First-principles data

crystal & space group & method & resistivity times mean free path along worst axis [×10⁻¹⁶ Ω m²] \\
\hline
Sc₂WRuC₃ & Cm & r2SCAN & 28.9 \\
NbVP & Pnma & r2SCAN & 14.9 \\